First-principles data

Q: What does r²SCAN give for triclinic AgNpO$_5$Se [P$\bar{1}$, no. 2]?
A: The G is 26.0 GPa, the tensile modulus is 68.2 GPa, the ν is 0.31, the D$_{calc}$ is 7.04 g cm⁻³, the B is 58.6 GPa and the universal anisotropy index (5G_V/G$_R$ + K$_V$/K$_R$ − 6) is 1.8.

Task: estimate the r²SCAN result for hexagonal YSH [P6$_3$/mmc, no. 194] (-1% biaxial strain in the (11-20) plane).
Answer: lowest zone-center optical phonon frequency (negative if imaginary) 128.5 cm-1

Q: What does r2SCAN + SOC give for electron carriers in wurtzite BeS [P6$_3$mc, no. 186]?
A: The thermopower at 600 K for a doping level of 1e+18 cm⁻³ is -536 μV K⁻¹, the thermopower at 600 K for a doping level of 1e+19 cm⁻³ is -340 μV K⁻¹, the thermopower at 600 K for a doping level of 1e+20 cm⁻³ is -160 μV K⁻¹ and the thermopower at 600 K for a doping level of 1e+21 cm⁻³ is -105 μV K⁻¹.

Q: What does r2SCAN+U give for monoclinic MnLaTeO$_6$ [C2/c, no. 15]?
A: The 5s-projected electron count per Te site in the occupied bands is 0.7, the occupied Te 5s band center relative to the valence band maximum is -10.26 eV, the 5p-projected electron count per Te site in the occupied bands is 1.2, the occupied Te 5p band center relative to the valence band maximum is -6.48 eV, the 2p-projected electron count per O site in the occupied bands is 5.0 and the occupied O 2p band center relative to the valence band maximum is -3.60 eV.